Al2ZnAs4 (P21), temperature: 300, bands: hse06, carriers: holes, doping: 19 by r2SCAN's bands fitted to HSE06's (with spin-orbit coupling) -> band gap of the bands used, in HSE06 with spin-orbit coupling 1.77 eV